Formula  Space group  Functional  Result
Sn₂Ge₂SeTe₃  Cm  r2SCAN  unit-cell volume 473.5 Å³; number of formula units Z 2; volume per atom 29.59 Å³
bcc elemental tantalum  -  PET-MAD-S 1.6 (machine-learned potential)  unit-cell volume 36.25 Å³; number of atoms in the cell 2
Th₃PoO₈  R3̄m  HSE06  unit-cell volume (hexagonal axes, Z = 3) 510.8 Å³
C₅H₁₁NO₂  P2₁/c  rVV10  unit-cell volume (Z = 4) 624.2 Å³